DFT results

Calculations on AuCu3-type YIn$_{3}$ (at p = 2 GPa) with PW91 (remark: doubtful) yield a mean carrier speed at the Fermi energy of 7.081 10⁵ m/s. With r²SCAN, we obtain for L10 NiCu a mean carrier speed at the Fermi energy of 3.218 10⁵ m/s. With LDA, we obtain for Ta2WIr (space group P4/mmm) (remark: doubtful) a mean carrier speed at the Fermi energy of 4.468 10⁵ m/s. Calculations on hexagonal close-packed Ir (biaxial ε$_{∥}$ = -2%, (0001) plane) with GGA-PBEsol (remark: doubtful) yield a mean carrier speed at the Fermi energy of 5.830 10⁵ m/s. Calculations on cubic ZnIn$_{2}$ (space group Fm$\bar{3}$m, cubic) with WC (remark: doubtful) yield a mean carrier speed at the Fermi energy of 13.81 10⁵ m/s. With GGA-PBE, we obtain for trigonal W$_{2}$Ta (space group P$\bar{3}$m1, trigonal) (remark: doubtful) a mean carrier speed at the Fermi energy of 7.336 10⁵ m/s. With GGA-PBEsol, we obtain for Au2PdIn (space group P3m1) (remark: doubtful) a mean carrier speed at the Fermi energy of 7.764 10⁵ m/s. Calculations on trigonal In$_{2}$Cu (space group P$\bar{3}$m1, trigonal) with GGA-PBEsol (remark: doubtful) yield a mean carrier speed at the Fermi energy of 10.73 10⁵ m/s.